DFT results

Calculations on FeSb2O6 (space group P-31m) with r2SCAN yield a conventional cell volume (9 atoms) of 105.4 Å³ and a volume per atom of 11.71 Å³.

Calculations on CuZnMg₂O₄ (space group Pm) with MACE-MPA-0 (machine-learned potential) yield a conventional cell volume of 101.7 Å³ and a number of atoms in the cell of 8.

Calculations on 2H-gallium(II) sulfide with PBE+D3(BJ) yield a unit cell volume (Z = 4) of 174.3 Å³.

With r2SCAN, we obtain for Zr₆C₅N (space group C2/m) a unit cell volume (Z = 2) of 309.8 Å³ and a volume per atom of 12.91 Å³.

Calculations on B2 IrZr with vdW-DF3-opt2 yield a volume of the unit cell (Z = 1) of 35.46 Å³ and a volume per atom of 17.73 Å³.

Calculations on AuIr₃Y₄ (space group P4/mmm) with r2SCAN yield a unit-cell volume of 165.8 Å³ and a number of atoms in the cell of 8.

Calculations on SnPdSb (space group F-43m) with SCAN yield a volume of the unit cell (Z = 4) of 276.7 Å³.

Calculations on PdRu2O4 (space group Pm) with r2SCAN yield a unit cell volume (Z = 3) of 235.4 Å³.

With PBE, we obtain for Pt₄GdSi₂ (space group Cmmm) a volume of the unit cell (14 atoms) of 237.7 Å³.

With r2SCAN, we obtain for Ga₂ZnMg₄ (space group R-3m) a volume of the conventional unit cell (hexagonal axes) of 415.4 Å³, a number of atoms in the cell of 21 and a volume per atom of 19.78 Å³.

Calculations on Hf₂ScKO₆ (space group Amm2) with MACE-MPA-0 (machine-learned potential) yield a conventional cell volume of 281.4 Å³ and a number of atoms in the cell of 20.

With LDA, we obtain for InTlCs₂Cl₄ (space group P2/m) a conventional cell volume (Z = 1) of 268.4 Å³ and a volume per atom of 33.55 Å³.

Calculations on weberite-type NbLa₃O₇ (space group Pnma) with HSE06 yield a unit cell volume (44 atoms) of 664.9 Å³.

With r2SCAN+rVV10, we obtain for PdCsPS₄ (space group I4/mcm) a volume of the unit cell (28 atoms) of 885.4 Å³.

Calculations on Zn₃HgTe₄ (space group P-43m) with r2SCAN+rVV10 yield a cell volume V of 237.8 Å³ and a number of formula units Z of 1.

Calculations on ZrTl₂Br₆ (space group P4/mnc) with rev-vdW-DF2 yield a unit cell volume (Z = 2) of 576.4 Å³.

With r2SCAN, we obtain for InFe₃Mg₂ (space group R-3m) a cell volume V (hexagonal axes) of 299.0 Å³ and a number of atoms in the cell of 18.

With r2SCAN, we obtain for InZn₂PdSr (space group Imm2) a unit-cell volume of 218.2 Å³ and a number of atoms in the cell of 10.

Calculations on ZrLiCsBr₄Cl₂ (space group C2) with AM05 yield a unit cell volume of 661.1 Å³ and a number of atoms in the cell of 18.

With PBE, we obtain for BiMn₂Cl (space group P-6m2) a conventional cell volume (Z = 1) of 95.27 Å³.

With r2SCAN+U, we obtain for NpCa₃O₆ (space group R-3) a cell volume V (hexagonal axes, 60 atoms) of 904.2 Å³.

With r2SCAN, we obtain for PdLaSi₃ (space group I4mm) a conventional cell volume (10 atoms) of 183.8 Å³ and a volume per atom of 18.38 Å³.

With B3LYP, we obtain for AlCdPS (space group R3m) a cell volume (hexagonal axes, Z = 3) of 279.6 Å³.

Calculations on cubic sodium thioantimonate with PBE yield a unit-cell volume of 383.9 Å³, a number of formula units Z of 2 and a volume per atom of 23.99 Å³.

Calculations on AgCa₂Ge₂ (space group C2/m) with r2SCAN yield a unit cell volume (20 atoms) of 458.0 Å³.

With r2SCAN, we obtain for W₅Ta₂ (space group C2/m) a unit cell volume (Z = 2) of 230.3 Å³.

Calculations on gamma-SnF2 (space group P41212) with PBEsol yield a cell volume (Z = 4) of 208.7 Å³.

Calculations on EuTe (europium telluride) (space group Fm-3m) with PBEsol yield a cell volume (Z = 4) of 258.8 Å³.

Calculations on Al₃CuCoRu (space group Amm2) with PET-OMat-S (machine-learned potential) yield a volume of the conventional unit cell of 153.9 Å³ and a number of atoms in the cell of 12.

With HSE06, we obtain for CoCa₃C₄ (space group C2/m) a conventional cell volume of 245.4 Å³ and a number of formula units Z of 2.

Calculations on BiNbLi₂Se₆ (space group R-3) with MACE-MPA-0 (machine-learned potential) yield a cell volume V (hexagonal axes) of 757.1 Å³ and a number of formula units Z of 3.

Calculations on NaBS₂O₈ (space group P222) with r2SCAN yield a unit cell volume of 143.3 Å³, a number of formula units Z of 1 and a volume per atom of 11.94 Å³.